First-principles data

K₃Pr₂YS₆ [C2/m] | PET-OMat-S (machine-learned potential) | cell volume V (Z = 2): 669.0 Å³ | volume per atom: 27.88 Å³
GdFe3(BO3)4 [R32] | BLYP | cell volume V (hexagonal axes): 636.0 Å³ | number of formula units Z: 3 | volume per atom: 10.60 Å³
PdSi9 [P-3m1] | DFT-r2SCAN | cell volume V (Z = 4): 773.6 Å³
Rh2Al2Sn [P-3m1] | PET-OMAD-S (machine-learned potential) | cell volume V (Z = 1): 82.82 Å³